Simulation summary

When Sr$_{3}$CaMn$_{3}$TiO$_{12}$ (Pma2) is calculated with r2SCAN+U, the magnetic moment per atom is 0.00 μ_B/atom.
We ran r2SCAN on TiNbPt$_{2}$ (Cmmm) and found that its magnetic moment per atom is 0.00 μ_B/atom.
When V$_{5}$Ru$_{4}$Pt (P4/mmm) (with the lattice vectors of V$_{5}$Ru$_{4}$Co) is calculated with r2SCAN, the magnetic moment per atom is 0.56 μ_B/atom.
We ran r2SCAN+U on LiMgWF$_{6}$ (P-31c) and found that its magnetic moment per atom is 0.00 μ_B/atom.
When Ba3Mo2O8 (C2) is calculated with r2SCAN+U, the magnetic moment per atom is 0.00 μ_B/atom.
When Ga$_{4}$Si (P3m1) is calculated with r2SCAN, the magnetic moment per atom is 0.00 μ_B/atom.
We ran PBEsol on FePt2Ni (P4/mmm) (-0.5% uniaxial strain along [100]) and found that its magnetic moment per atom is 1.16 μ_B/atom.
When rutile NbO2 (P42/mnm) is calculated with r2SCAN, the magnetic moment per atom is 0.00 μ_B/atom.
We ran RPBE on GdRh$_{2}$Si$_{2}$ (I4/mmm) (remark: in its own antiferromagnetic order) and found that its magnetic moment per atom is 0.00 μ_B/atom.
When GdNiSb$_{2}$ (P4/nmm) is calculated with r2SCAN, the magnetic moment per atom is 0.00 μ_B/atom.
When CoGaAl$_{2}$ (Cm) is calculated with r2SCAN, the magnetic moment per atom is 0.00 μ_B/atom.
When Cr$_{2}$UO$_{6}$ (P-31m) is calculated with r2SCAN+U, the magnetic moment per atom is 0.00 μ_B/atom.
When Co3Ag3Cu (Cm) is calculated with r2SCAN, the magnetic moment per atom is 0.81 μ_B/atom.
We ran r2SCAN+U on Sr$_{2}$CaCu$_{3}$O$_{6}$ (P4/mmm) and found that its magnetic moment per atom is 0.00 μ_B/atom.
We ran r2SCAN+U on Ca$_{3}$Co$_{16}$GaO$_{32}$ (P1) and found that its magnetic moment per atom is 0.00 μ_B/atom.
We ran r2SCAN on ScCoAs (P2$_{1}$/m) and found that its magnetic moment per atom is 0.29 μ_B/atom.